At the r²SCAN level, Li<sub>3</sub>PS<sub>4</sub> in Pmn2<sub>1</sub>, orthorhombic (remark: signs depend on the cell's orientation) shows a piezoelectric charge coefficient d15 of 6.7 pC/N, a piezoelectric charge coefficient d24 of 9.2 pC/N, a piezoelectric charge coefficient d31 of 6.0 pC/N, a piezoelectric charge coefficient d32 of 3.4 pC/N and a piezoelectric charge coefficient d33 of -8.4 pC/N.

According to r²SCAN, Ag6GaAl in P4/mmm has a worst-axis resistivity scaling figure of merit ρ<sub>0</sub> × λ of 9.90 ×10⁻¹⁶ Ω m².

At the r2SCANh level, AgMg<sub>23</sub>W<sub>7</sub>ReO<sub>48</sub> in P1, triclinic shows a computed band gap including spin-orbit coupling of 2.29 eV, a ρ<sub>calc</sub> of 5.91 g/cm³ and a formation energy with respect to competing phases of 71 meV per atom.

At the GGA-PBEsol level, Ca4TeSeF4 in Cmmm (+2% biaxial strain in the (001) plane) shows a computed E<sub>g</sub> (direct) of 2.278 eV.

According to HSE06, Cu substituting for Sn in Sr2SnO4 in Cmce (1 in 4) has a substitution energy of 5.92 eV.

At the HSE06 level, Rb<sub>2</sub>S<sub>3</sub> in Cmc2<sub>1</sub>, orthorhombic shows a computed band-gap energy of 2.39 eV.

According to HSE06+D3, In2TeSe in P-6m2 has a computed direct gap E<sub>g</sub>^dir of 0.71 eV, a computed band gap including spin-orbit coupling of 0.61 eV, a ρ<sub>calc</sub> of 5.88 g/cm³ and a formation energy with respect to competing phases of 21 meV per atom.

At the r2SCAN+U level, Sr<sub>2</sub>VF<sub>7</sub> in P2<sub>1</sub>/c, monoclinic shows a magnetisation μ<sub>0M</sub> of 0.18 T.